DFT results

- zinc-blende GaSb in F-43m, Si_Sb: DFT-HSE06 (remark: shallow levels aren't counted) lowest-energy charge state throughout the bandgap -1 e
- cubic diamond (C), H_i-H_i complex: DFT-HSE06 (remark: shallow levels aren't counted) lowest-energy charge state throughout the bandgap 0 e